| Formula | Symmetry | Method | Remark | Result |
|---|---|---|---|---|
| monoclinic ZnMn2O4 | Cm, no. 8 | r²SCAN+U | - | total magnetic moment per formula unit 0.00 μB |
| trigonal Co6PtGe4 | P3m1, no. 156 | optB86b-vdW | another spin order may be lower | net moment 3.58 μB/formula unit |